DFT results

Compound & Symmetry & Theory & Result \\
\hline
CsKLiI$_3$ & Cmcm & r²SCAN+rVV10 & mean Bader charge (Cs) 0.83 e; mean Bader charge (K) 0.81 e; mean Bader charge (Li) 0.89 e; mean Bader charge (I) -0.84 e \\
Zr$_2$TiPd$_9$ & P4/mmm & r²SCAN & mean Bader charge (Zr) 1.81 e; mean Bader charge (Ti) 1.55 e; mean Bader charge (Pd) -0.58 e \\
Sr$_2$CdBiSb & Cmc2$_1$ & r²SCAN+rVV10 & mean Bader charge (Sr) 1.40 e; mean Bader charge (Cd) 0.08 e; mean Bader charge (Bi) -1.36 e; mean Bader charge (Sb) -1.51 e \\
NbCr$_3$Ga$_2$C$_2$ & P3m1 & r²SCAN & mean Bader charge (Nb) 1.16 e; mean Bader charge (Cr) 1.05 e; mean Bader charge (Ga) -0.51 e; mean Bader charge (C) -1.64 e \\
Sr3Mo2N6 & Imm2 & r²SCAN & mean Bader charge (Sr) 1.53 e; mean Bader charge (Mo) 2.13 e; mean Bader charge (N) -1.48 e \\
NaCaNbO$_4$ & Cmcm & r²SCAN & mean Bader charge (Na) 0.88 e; mean Bader charge (Ca) 1.63 e; mean Bader charge (Nb) 2.65 e; mean Bader charge (O) -1.29 e \\
SrRuRhSb$_2$ & I$\bar{4}$m2 & r²SCAN & mean Bader charge (Sr) 1.42 e; mean Bader charge (Ru) -0.47 e; mean Bader charge (Rh) -0.63 e; mean Bader charge (Sb) -0.16 e \\
Zr$_5$Ru$_4$Au & P4/mmm & r²SCAN & mean Bader charge (Zr) 1.55 e; mean Bader charge (Ru) -1.58 e; mean Bader charge (Au) -1.41 e \\
K3Ca4F12 & Im-3 & r²SCAN & mean Bader charge (K) 0.90 e; mean Bader charge (Ca) 1.67 e; mean Bader charge (F) -0.78 e \\
Pb$_4$SeCl$_6$ & Cm & r²SCAN+rVV10 & mean Bader charge (Pb) 1.26 e; mean Bader charge (Se) -0.89 e; mean Bader charge (Cl) -0.69 e \\
ErNiGa$_2$ & Cmcm & r²SCAN & mean Bader charge (Er) 1.54 e; mean Bader charge (Ni) -0.85 e; mean Bader charge (Ga) -0.34 e \\
Ca$_5$Au$_{10}$Cd$_2$ & Cmce & r²SCAN & mean Bader charge (Ca) 1.44 e; mean Bader charge (Au) -0.80 e; mean Bader charge (Cd) 0.40 e \\